Simulation summary

With optB88-vdW, we obtain for YHBrI in P-3m1, #164 a volume of the unit cell of 192.0 Å³, a number of atoms in the cell of 8 and a volume per atom of 24.00 Å³.